- GeO8SiTh2 [I-4m2]: GGA-PBEsol unit cell volume (24 atoms) 331.3 Å³
- N5TaTi4 [Immm]: GGA-PBEsol unit cell volume (20 atoms) 191.4 Å³
- Te5Ti4 [C2/m]: r2SCAN+rVV10 unit cell volume 877.7 Å³, number of formula units Z 4
- CoI7TiY [C2/m]: r2SCAN+U+rVV10 unit cell volume 1523 Å³, number of formula units Z 4
- Al7Mg5O16 [P2/m]: r2SCAN+rVV10 unit cell volume (Z = 1) 267.7 Å³, volume per atom 9.560 Å³
- HgMgZnSe3 [P1]: GGA-PBEsol unit cell volume 154.2 Å³, number of formula units Z 1
- BaPb2Sr3 [Pmc2_1]: r²SCAN unit cell volume (12 atoms) 490.1 Å³, volume per atom 40.84 Å³
- LaNiO6SrTa [F-43m]: r2SCAN+U unit cell volume 502.0 Å³, number of atoms in the cell 40
- Ca3MgN4Rh4 [I4/mmm]: SevenNet-l3i5 (machine-learned potential) unit cell volume 364.4 Å³, number of formula units Z 2, volume per atom 15.18 Å³
- IrTe2Th3 [C2/m]: r²SCAN unit cell volume 747.8 Å³, number of formula units Z 4
- Pd4Ag2Hg [Immm]: SevenNet-0 (machine-learned potential) unit cell volume 237.1 Å³, number of atoms in the cell 14, volume per atom 16.94 Å³
- Hf2V4Al3C3 [C2/c]: r²SCAN unit cell volume (48 atoms) 624.5 Å³, volume per atom 13.01 Å³
- BaEuO6Zr2 [P4/mmm]: HSE unit cell volume (Z = 1) 144.4 Å³
- ScZnAlO4 [R3m]: PW91 unit cell volume (hexagonal axes, Z = 3) 233.5 Å³, volume per atom 11.12 Å³
- Cs2Hg3I8 [Cm]: HSEsol unit cell volume (Z = 2) 1191 Å³, volume per atom 45.80 Å³
- Mg2ScSn [P4/mmm]: PET-OMat-S (machine-learned potential) unit cell volume 87.54 Å³, number of atoms in the cell 4, volume per atom 21.89 Å³